First-principles data

compound, space group, functional, result
HfTi3Si3Ge, Pm, PET-OMAD-S (machine-learned potential), conventional cell volume 123.1 Å³; number of formula units Z 1; volume per atom 15.39 Å³
trigonal CuAsTe, P-3m1, HISS+SOC, cell volume (Z = 2) 149.2 Å³
tetragonal CoCu2Sn, P4mm, DFT-PBE, cell volume V 58.33 Å³; number of formula units Z 1
hexagonal TiNiGe, P-62m, DFT (LDA), volume of the conventional unit cell 118.9 Å³; number of atoms in the cell 9
orthorhombic LaSbN2I2, Pmm2, PBE+D3(BJ), cell volume (6 atoms) 159.8 Å³; volume per atom 26.64 Å³
cubic MnCu4In, F-43m, GAM, volume of the conventional unit cell (24 atoms) 359.0 Å³
La2GaTe, Cmcm, r2SCAN+rVV10, conventional cell volume (Z = 4) 497.1 Å³
Y3NbO7, Pnma, MACE-MPA-0+D3(BJ) (machine-learned potential), cell volume V 590.4 Å³; number of formula units Z 4; volume per atom 13.42 Å³
orthorhombic CsRbLi2Hg2Se4, Cmm2, AM05, unit cell volume 567.5 Å³; number of formula units Z 2; volume per atom 28.37 Å³
orthorhombic PtAu, Cmmm, mBEEF, unit cell volume (4 atoms) 63.47 Å³
cubic lithium iodide (LiI), Fm-3m, PET-MAD-S 1.6 (machine-learned potential), unit cell volume 214.7 Å³; number of formula units Z 4
HgPbZnCdS4, Cm, PET-OMAD-S (machine-learned potential), cell volume 394.4 Å³; number of formula units Z 2